TiV₂O₇ in P6₃/mmc | r2SCAN | cell volume V 359.6 Å³ | number of atoms in the cell 20 | volume per atom 17.98 Å³
Pd₂MgCu₃ in P4/mmm | BEEF-vdW | cell volume V (6 atoms) 87.58 Å³
Cd₂SiO₄ in Pbam | LDA | volume of the unit cell (Z = 2) 145.8 Å³ | volume per atom 10.42 Å³
CaY₂As₂ in P4/mbm | r2SCAN | unit cell volume 245.1 Å³ | number of atoms in the cell 10 | volume per atom 24.51 Å³